First-principles data

Within r2SCAN+rVV10, Zr2I3Br in Cm, monoclinic is found to have a decomposition energy ΔEd (compound minus competing phases) of 20 meV atom⁻¹.

Within DFT-r2SCAN, Li3NbS4 in P-43m is found to have a lowest optical phonon frequency at Γ (imaginary shown as negative) of 93.51 cm⁻¹.

ZnTi3N2 in P-3m1, trigonal was studied in phonons alone in PBEsol, at 300 K, where its electron mean free path at room temperature equals 5.2 nm.

NiMoN2 in P63/mmc, hexagonal was studied in DFT-r2SCAN, where its maximum atomic magnetic moment μ_max equals 1.35 μB, its magnetization equals 0.00 T and its energetic preference for ferromagnetism over the lowest-lying alternative ordering equals -110 meV per magnetic atom.

Within DFT-PBEsol, Ti2Re in P-3m1, trigonal is found to have an Allen–Dynes logarithmic average frequency of 20.7 meV, a defect-free London length λL of 51 nm, a superconducting coherence length in the clean limit of 791 nm and a λ⟨ω²⟩ of 244 meV².

MoOCl4 in I4, tetragonal (no spin) was studied in r2SCAN+U+rVV10, where its average volume per atom equals 23.0 Å3/atom.

Within DFT-r2SCAN, Na2LiAlH6 in Fm-3m, cubic is found to have a highest Γ-point phonon frequency without LO–TO splitting of 1702 cm⁻¹.

Within PBEsol on HSE06 bands with spin–orbit coupling, ScAlN2 in P-4m2, tetragonal (-2.4% biaxial strain in the (001) plane) (remark: doubtful) is found to have an electron mobility averaged over all directions at room temperature of 236.3 cm²/(V s), a mean mobility of electrons parallel to the strained plane at room temperature of 252.7 cm²/(V s), an electron mobility μ⊥ (perpendicular to the strained plane, T = 300 K) of 203.5 cm²/(V s), a μh (300 K, directional average) of 52.66 cm²/(V s), a hole mobility at room temperature averaged over directions in the strained plane of 28.96 cm²/(V s) and a hole mobility μ⊥ at room temperature (perpendicular to the strain plane) of 100.1 cm²/(V s).

Within DFT-r2SCAN, FeSeS in P21/c, monoclinic is found to have a net magnetization of 0.00 Bohr magnetons per atom.

Ba3Co(CN)3 in P63/m (temperature: 300) was studied in Boltzmann equation in PET-OMat, on a structure that the potential relaxed and DFT didn't, where its ratio of coherences' conductivity κC to total lattice thermal conductivity at room temperature (Boltzmann equation, machine-learned force field) equals 6 %, its four-phonon scattering fraction for heat-carrying phonons at room temperature (BTE, MLIP) equals 17 % and its phonon MFP at 50% of cumulative κL at room temperature from the Boltzmann transport equation with an MLIP equals 35.7 nm.

Na2CuBi in Cmcm, orthorhombic was studied in DFT-r2SCAN, where its net magnetization equals 0.00 Bohr magnetons per atom.

Within DFT-r2SCAN, PdAu2O4 in I41/a, tetragonal is found to have a compression modulus of 146 GPa.

In experiments on PbF2 (phase not stated), the formation enthalpy is -160 kcal/mol. PbF2 in P-3m1, trigonal was studied in DFT-PBE, where its formation enthalpy equals -2.23 eV atom⁻¹.

Within DFT-PBEsol, NiBr2 in R-3m, rhombohedral is found to have a frontier d-electron bandwidth W of 0.83 eV, a largest hopping integral in the frontier d bands of 0.078 eV, a dimensionality of the network of ions linked by large transfer integrals of 3 and an on-site energy spread within the frontier d manifold of 0.00 eV.

Within EAM (force field), AgCuAl2 in P3m1 (remark: doubtful: it relaxed to a cell whose proportions differ from the given one's by over 8%; without LO-TO splitting) is found to have a highest phonon wavenumber at q = 0 (without LO–TO splitting) of 278 cm⁻¹.

In the lab, SrUO4 (R-3m) shows a formation enthalpy of -1990.3 kJ/mol (α, 298.15 K, solution calorimetry). Within r2SCAN+rVV10, rhombohedral SrUO4 is found to have a formation enthalpy of -3.50 eV atom⁻¹.